formula; symmetry; method; formation energy relative to the convex hull [meV per atom]; E_coh per atom [eV atom⁻¹]; D(EF) [per eV per atom]; unenhanced Sommerfeld coefficient γ [mJ/(mol K²)]; ρ [g cm⁻³]; formation energy E_f calculated with spin–orbit coupling (SOC) [eV atom⁻¹]
PtCuAg; P3m1, No. 156; r2SCAN meta-GGA; 71; 4.20; 0.35; 2.46; 13.81; -0.043